Simulation summary

compound; space group; case; functional; remark; result
Ca3La2N4; C2/m; -; r2SCAN; -; bulk elastic modulus 55 GPa
As4GaIn4Sb; I-4m2; +1.5% biaxial strain in the (001) plane; r2SCAN; without LO-TO splitting; highest-frequency Γ mode without LO–TO splitting 233 cm⁻¹